Computed values

- ScInGaN3 (P3m1): DFT-PBEsol heat of formation -0.67 eV atom⁻¹
- tetragonal ordered HfAuGa$_{0.5}$Al$_{0.5}$ (P-4m2, #115): hybrid DFT (HSE06) heat of formation -0.57 eV atom⁻¹